DFT results

compound	symmetry	functional	conventional cell volume [Å³]	number of atoms in the cell
monoclinic AuTe2F	Cm	r²SCAN+rVV10	195.6	8